Calculated properties

* orthorhombic CaAlO(BO<sub>3</sub>) (space group Ccc2): r2SCAN with HSE06 band edges (remark: only lower bounds) n type limit below conduction band 0.40 eV